Computed values

r2SCAN run on O12 Rb2 Sn1 Te3 in R-3m finished: electron effective mass = 0.32 mₑ
r2SCAN run on Ni3AuN in Pmmm finished: orbital-resolved DOS at EF for Ni 3d (eV⁻¹ per Ni atom) = 0.67, orbital-resolved DOS at EF for Au 5d (eV⁻¹ per Au atom) = 0.16, orbital-resolved DOS at EF for N 2p (eV⁻¹ per N atom) = 0.34
r2SCAN run on HfNbB3 in Cmcm finished: single-crystal elastic constant C11 = 473 GPa, single-crystal elastic constant C12 = 137 GPa, single-crystal elastic constant C13 = 145 GPa, single-crystal elastic constant C22 = 587 GPa, single-crystal elastic constant C23 = 89.5 GPa, single-crystal elastic constant C33 = 583 GPa
r2SCAN+rVV10 run on C4H15NO12Si5 in P2_1 finished: N 2p PDOS per atom integrated over occupied states = 2.3, occupied N 2p band center relative to the valence band maximum = -5.05 eV, H 1s PDOS per atom integrated over occupied states = 0.6, occupied H 1s band center relative to the valence band maximum = -4.42 eV, Si 3p PDOS per atom integrated over occupied states = 0.9, occupied Si 3p band center relative to the valence band maximum = -4.78 eV
r2SCAN+rVV10 run on Na3MnPu2Se6 in C2/m finished: mean Bader basin volume V_Bader of Na = 9.5 Å³, mean Bader basin volume V_Bader of Mn = 13.1 Å³, mean Bader basin volume V_Bader of Pu = 20.4 Å³, mean Bader basin volume V_Bader of Se = 35.6 Å³
BEEF-vdW run on C2 Fe1 N2 S2 in P-1 finished: magnetic moment = 0.0 Bohr magnetons per atom
TM run on Co1 Mg1 Ru1 Ta1 in F-43m, neutral ruthenium-on-magnesium antisite defect (Ru_{Mg}), 32-atom supercell, referenced to the pure elements (remark: doubtful: it includes the strain energy of another functional's geometry) finished: formation energy = 1.5 eV
r2SCAN+rVV10 run on Cs1 Li1 Np1 Se3 in Cmcm finished: magnetic polarization J = 0.20 T